Computed values

r²SCAN with HSE06 band edges predicts that a N(i) center in U3CdNa4N8 [R-3m, #166] (in equilibrium with the phases into which the crystal would decompose) has a charge-state -1 formation energy (E_F at the VB maximum) of 2.64 eV and a charge-state -3 formation energy (E_F at the VB maximum) of 8.08 eV. r²SCAN+rVV10 with HSE06 band edges predicts that a Ba(Au) center in Bi4Au3La3 [I-43d, #220] (in the growth that favours it most) has a charge-state +1 formation energy (E_F at the VB maximum) of 4.40 eV and a charge-state 0 formation energy (E_F at the VB maximum) of 5.17 eV. r²SCAN with HSE06 band edges predicts that a La(Ca) center in aragonite CaCO3 (in the growth that favours it most) (remark: further charges may be stable) has a charge-state +1 formation energy (E_F at the VB maximum) of -2.91 eV, a charge-state 0 formation energy (E_F at the VB maximum) of 2.18 eV and a charge-state -1 formation energy (E_F at the VB maximum) of 5.63 eV. r²SCAN with HSE06 band edges gives Cu on Al's site in CuAl3As2Se2 [P-4m2] (site 1d at 0 0 0.5, in the growth that favours it most) (remark: further charges may be stable) a charge-state -2 formation energy (E_F at the VB maximum) of 2.68 eV. r²SCAN+rVV10 with HSE06 band edges predicts that a Se(Br) center in WOBr4 [I4, #79] (in equilibrium with the phases into which the crystal would decompose) (remark: further charges may be stable) has a charge-state +2 formation energy (E_F at the VB maximum) of -0.13 eV, a charge-state +1 formation energy (E_F at the VB maximum) of 0.33 eV, a charge-state 0 formation energy (E_F at the VB maximum) of 1.47 eV and a charge-state -1 formation energy (E_F at the VB maximum) of 2.65 eV. r²SCAN+rVV10 with HSE06 band edges predicts that a Re(Mo) center in ordered W0.5Mo0.5S2 [Amm2, #38] (in the growth that favours it most) has a charge-state +1 formation energy (E_F at the VB maximum) of -0.06 eV, a charge-state 0 formation energy (E_F at the VB maximum) of 1.11 eV and a charge-state -1 formation energy (E_F at the VB maximum) of 2.68 eV. r²SCAN+rVV10 with HSE06 band edges gives a Cr(i) center in 2H-WSe2 (in the growth that favours it most) (remark: further charges may be stable) a charge-state +2 formation energy (E_F at the VB maximum) of 1.88 eV and a charge-state +1 formation energy (E_F at the VB maximum) of 1.90 eV. r²SCAN with HSE06 band edges gives a Li(Zn) center in ZnY2S4 [Pnma, #62] (in the growth that favours it most) (remark: further charges may be stable) a charge-state +1 formation energy (E_F at the VB maximum) of 1.34 eV, a charge-state 0 formation energy (E_F at the VB maximum) of 1.23 eV and a charge-state -1 formation energy (E_F at the VB maximum) of 1.67 eV. r²SCAN with HSE06 band edges gives an O(P) center in Ga2Ca3P4 [C2/c, #15] (site 8f at 0.15 0.09 0.94, in the growth that favours it most) (remark: further charges may be stable) a charge-state +1 formation energy (E_F at the VB maximum) of 1.21 eV, a charge-state 0 formation energy (E_F at the VB maximum) of 2.14 eV and a charge-state -1 formation energy (E_F at the VB maximum) of 3.05 eV. r²SCAN with HSE06 band edges predicts that a N(O) center in BiBa2O4 [P1, #1] (site 1a at 0.66 0.68 0.86, in the growth that favours it most) (remark: further charges may be stable) has a charge-state -1 formation energy (E_F at the VB maximum) of 4.24 eV. r²SCAN+rVV10 with HSE06 band edges predicts that Er on Zr's site in ZrS2 [R-3m] (in the growth that favours it most) has a charge-state +1 formation energy (E_F at the VB maximum) of 2.31 eV, a charge-state 0 formation energy (E_F at the VB maximum) of 1.77 eV and a charge-state -1 formation energy (E_F at the VB maximum) of 1.79 eV. r²SCAN with HSE06 band edges gives vanadium on the Ge site in Na8GeAs4 [Fd-3m, #227] (in the growth that favours it most) (remark: Its formation energy is below zero at every Fermi level, so either the crystal takes up this defect in bulk, or a competing phase that would limit it isn't listed) a charge-state +1 formation energy (E_F at the VB maximum) of -1.03 eV and a charge-state 0 formation energy (E_F at the VB maximum) of -0.34 eV. r²SCAN with HSE06 band edges predicts that a P(Si) center in ordered Ba1.5Ca0.5Si [Ibam, #72] (in the growth that favours it most) (remark: further charges may be stable) has a charge-state +1 formation energy (E_F at the VB maximum) of -0.18 eV and a charge-state 0 formation energy (E_F at the VB maximum) of 0.16 eV. r²SCAN with HSE06 band edges gives a Cd(Cu) center in stannite-type SnCdCu2Se4 (in the growth that favours it most) (remark: further charges may be stable) a charge-state +1 formation energy (E_F at the VB maximum) of -0.18 eV and a charge-state 0 formation energy (E_F at the VB maximum) of 0.42 eV. r²SCAN with HSE06 band edges gives Tb on Mg's site in MgMoN2 [P63/mmc] (in the growth that favours it most) (remark: further charges may be stable) a charge-state +1 formation energy (E_F at the VB maximum) of 1.08 eV and a charge-state 0 formation energy (E_F at the VB maximum) of 2.28 eV. r²SCAN with HSE06 band edges gives a Ba(Ga) center in cubic GaAs (in the growth that favours it most) a charge-state +1 formation energy (E_F at the VB maximum) of 3.29 eV, a charge-state 0 formation energy (E_F at the VB maximum) of 3.57 eV and a charge-state -1 formation energy (E_F at the VB maximum) of 4.19 eV.